{"compound": "P6222 NbGe2(10-10) on Pnma CaH2(100)", "method": "r2SCAN+rVV10 with HSE06 band edges", "remark": "this method failed a lab check: a barrier's change between two metals on one substrate", "Schottky barrier Φn [eV]": 1.43, "Schottky barrier Φp [eV]": 2.70}
{"compound": "AgCuHgSiS4", "space_group": "I-4, #82", "method": "PET-MAD-S 1.6 (machine-learned potential)", "min. optical phonon freq. at Γ (imag. as negative) [1/cm]": 31.39}
{"compound": "cobalt aluminum germanide (Co6AlGe)", "space_group": "P4/mmm, #123", "method": "DFT (r2SCAN)", "elastic shear modulus [GPa]": 95.7, "tensile modulus [GPa]": 247, "Poisson's ratio σ": 0.29, "ρ [g/cm3]": 8.32, "bulk modulus under hydrostatic loading [GPa]": 196, "elastic anisotropy index Aᵁ": 1.0}
{"compound": "Ru3Ni on hafnium oxide", "method": "r2SCAN with HSE06 band edges", "remark": "a learned potential made the glass; doubtful", "Schottky barrier Φp [eV]": 3.476}
{"compound": "cubic SrTiO3", "method": "hybrid DFT (HSE06)", "calculated band-gap energy [eV]": 3.34, "expt.": "band gap = 3.2 eV (298 K)"}
{"compound": "Cd2(HF2)(PF6)F2", "space_group": "P-1", "method": "r2SCAN shifted to the HSE06 gap", "static index of refraction (electronic only)": 1.50, "high-frequency dielectric constant": 2.24, "refractive index at 589 nm": 1.50, "optical birefringence (λ → ∞)": 0.036, "birefringence (λ = 589 nm)": 0.038, "Abbe number (νd)": 89}
{"compound": "Sc5Zn4In", "space_group": "P4/mmm", "method": "DFT (r2SCAN)", "AFM–PM transition temperature TN [K]": 42, "MFA critical temperature Tc [K]": 62, "Weiss constant θ [K]": 48, "spin-wave bandwidth [meV]": 266}
{"compound": "FeIr4", "space_group": "I4/m", "system": "(101) surface, ending in half a plane of Fe over Ir", "method": "DFT (r2SCAN)", "E_vac − EF [eV]": 4.78}